DFT results

## MgTe in P42/mnm
r2SCAN+rVV10 results
max. phonon frequency: 308 cm⁻¹
ω_LO,max at Γ: 308 cm⁻¹
⟨ω_ph⟩: 158 cm⁻¹
Debye temperature from the first moment of the phonon density of states: 302 K
widest phononic band gap: 57 cm⁻¹
energy of zero-point lattice vibrations: 29.3 meV per atom
observed: MgTe (phase not stated): zone-centre LO phonon = 292 cm⁻¹ (300 K, Raman spectroscopy)

## cadmium gallium tin arsenide CdGa₂SnAs₄ in I-42m, #121
r2SCAN meta-GGA results
remark: doubtful: the gap is so narrow that the bands may be inverted
hole effective mass (harmonic mean over directions): 0.049 m₀